First-principles data

1. LaPtZnAl2 in P4/nmm: DFT-r2SCAN ρλ along the worst axis 31.9 ×10⁻¹⁶ Ω m²
2. MgPd2Pt5 in I4/mmm, #139: DFT-r2SCAN ρλ along the worst axis 14.2 ×10⁻¹⁶ Ω m²
3. Mo2BC in Cmcm, #63: DFT-r2SCAN ρλ along the worst axis 23.7 ×10⁻¹⁶ Ω m²
4. FeNi2Pt3 in Cmmm: DFT-r2SCAN ρλ along the worst axis 13.0 ×10⁻¹⁶ Ω m², current spin polarization 58 %
5. Ca2Pd4Sn3 in Cmce: DFT-r2SCAN ρλ along the worst axis 21.2 ×10⁻¹⁶ Ω m²
6. TaIr in Pmma, #51: DFT-r2SCAN ρλ along the worst axis 13.0 ×10⁻¹⁶ Ω m²
7. Au5Zn3 in Immm, #71: DFT-r2SCAN ρλ along the worst axis 10.3 ×10⁻¹⁶ Ω m²
8. BaIrIn3 in I4mm: DFT-r2SCAN ρλ along the worst axis 21.3 ×10⁻¹⁶ Ω m²
9. EuSiTeO6 in P312, #149: DFT-r2SCAN ρλ along the worst axis 194 ×10⁻¹⁶ Ω m²
10. Pd2Au3Al2 in C2/m, #12: DFT-r2SCAN ρλ along the worst axis 13.6 ×10⁻¹⁶ Ω m²
11. Rh5SnAs in P4/mmm, #123: DFT-r2SCAN ρλ along the worst axis 11.2 ×10⁻¹⁶ Ω m²
12. SrAgGaAl2 in Imm2: DFT-r2SCAN ρλ along the worst axis 16.4 ×10⁻¹⁶ Ω m²
13. La2Cu2Al3 in C2/m, #12: DFT-r2SCAN ρλ along the worst axis 24.0 ×10⁻¹⁶ Ω m²
14. GaAl14Ge in Amm2, #38: DFT-r2SCAN ρλ along the worst axis 7.47 ×10⁻¹⁶ Ω m²
15. AcMgZn2In in I-4m2, #119: DFT-r2SCAN ρλ along the worst axis 16.6 ×10⁻¹⁶ Ω m²
16. RbIn4 in I4/mmm: DFT-r2SCAN ρλ along the worst axis 58.1 ×10⁻¹⁶ Ω m²
17. BaLaNi4Si2 in P-6m2, #187: DFT-r2SCAN ρλ along the worst axis 76.3 ×10⁻¹⁶ Ω m²
18. La12Cu5In in Immm, #71: DFT-r2SCAN ρλ along the worst axis 33.2 ×10⁻¹⁶ Ω m², current spin polarization -2 %
19. Yb2MgReO6 in P2_1/c, #14: DFT-r2SCAN ρλ along the worst axis 218 ×10⁻¹⁶ Ω m², current spin polarization 100 %
20. Ca2MgAu4Si3 in P-4m2, #115: DFT-r2SCAN ρλ along the worst axis 14.4 ×10⁻¹⁶ Ω m²
21. La4Pd3Al in Pmm2, #25: DFT-r2SCAN ρλ along the worst axis 38.0 ×10⁻¹⁶ Ω m²
22. La3Zn4In2 in C2/m, #12: DFT-r2SCAN ρλ along the worst axis 33.1 ×10⁻¹⁶ Ω m², current spin polarization 13 %
23. Zr6InSn in P-6m2, #187: DFT-r2SCAN ρλ along the worst axis 44.7 ×10⁻¹⁶ Ω m²
24. Y3InSe2 in Immm: r²SCAN+rVV10 ρλ along the worst axis 46.1 ×10⁻¹⁶ Ω m²
25. La2PtCuZn4 in Amm2, #38: DFT-r2SCAN ρλ along the worst axis 26.6 ×10⁻¹⁶ Ω m²
26. HfTiAuN in Cmcm: DFT-r2SCAN ρλ along the worst axis 40.7 ×10⁻¹⁶ Ω m²
27. Mn2FeZnC in P4/mmm, #123: DFT-r2SCAN ρλ along the worst axis 25.8 ×10⁻¹⁶ Ω m²
28. Ta5Ga2Si in I4/mcm, #140: DFT-r2SCAN ρλ along the worst axis 21.9 ×10⁻¹⁶ Ω m²
29. Sc3ZnAl3Si2 in P-62m, #189: DFT-r2SCAN ρλ along the worst axis 23.9 ×10⁻¹⁶ Ω m²
30. ordered AgGa0.25Al1.75 in P-3m1, #164: DFT-r2SCAN ρλ along the worst axis 18.8 ×10⁻¹⁶ Ω m²
31. Ta2CuP in P2_1/m, #11: DFT-r2SCAN ρλ along the worst axis 35.2 ×10⁻¹⁶ Ω m²
32. Ba4RhAg in C2/c, #15: DFT-r2SCAN ρλ along the worst axis 102 ×10⁻¹⁶ Ω m²